Calculated properties

Li4RhIrGa2 [P-4m2] was studied in r2SCAN, where its volume-normalized absorption cross section of a small nanosphere in water (400–700 nm) equals 22 μm²/μm³ and its volume-normalized absorption cross section of a small nanosphere in water (700–1350 nm) equals 4.4 μm²/μm³.
Within r2SCAN, Ca3Au4P2 [C2/m] is found to have a G of 33.7 GPa, an elastic modulus (E) of 88.0 GPa, a ν of 0.30, a ρ of 8.37 g/cm^3, a bulk modulus (K) of 68.2 GPa and a universal anisotropy index A^U of 0.59.
Within r2SCAN+U shifted to the HSE06 gap, NiCrO(PO4) [C2/c] is found to have a refractive index n for 589 nm light polarised at 25° to the c axis of 1.86, an index of refraction along b at a wavelength of 589 nm of 1.88 and a refractive index at 589 nm for light polarized at 57° to a of 1.95.
Within r2SCAN+U, Mn2InPaO6 [R3] is found to have a net spin moment of 0.00 μB per atom.
Within DD-RSH-CAM, interstitial Na in NaErS2 [R-3m] (remark: 4f levels left out) is found to have an ε(0/1+) − Ev of 3.88 eV and an Ec − ε(0/1+) of 0.05 eV.
SrHgBr4 [I41/a] was studied in HSE06, where its calculated bandgap energy equals 3.26 eV.
Within r2SCAN, ordered Mg0.5Zn0.5Pt3 [P4/mmm] is found to have a Fermi-level DOS including spin-orbit effects of 0.96 per eV per atom and a SOC-corrected cohesive energy of 4.72 eV atom⁻¹.
Within r2SCAN+rVV10, MgSnN [C2/m] is found to have an average Bader volume of Mg of 5.1 Å3, an average Bader volume of Sn of 29.5 Å3 and an average Bader volume of N of 19.2 Å3.
Within r2SCAN+rVV10 with HSE06 band edges, Pm-3m YPt3(100) on F-43m ZnS(110) (remark: this method failed a lab check: a barrier's change between two metals on one substrate) is found to have an n-type Schottky barrier height of 1.52 eV and a p-type Schottky barrier height of 1.88 eV.
Within r2SCAN shifted to the HSE06 gap, MgCdGe2O6 [C2/c] is found to have a refractive index at 589 nm for light polarized at 19° to a of 1.82, an index of refraction along b at a wavelength of 589 nm of 1.84 and a refractive index n for 589 nm light polarised at 29° to the c axis of 1.85.
Within r2SCAN+SOC, p-type carriers in Rb2PbCl6 (rubidium hexachloroplumbate) [Fm-3m] is found to have a max. power factor/τ (T = 300 K) of 24 ×10¹⁰ W/(m K² s), a max. power factor/τ (T = 600 K) of 37 ×10¹⁰ W/(m K² s) and a max. power factor/τ (T = 900 K) of 42 ×10¹⁰ W/(m K² s).
Within HSEsol, Ir3NiSi2 [P-4m2] is found to have an atomic volume of 13.8 Å³/atom.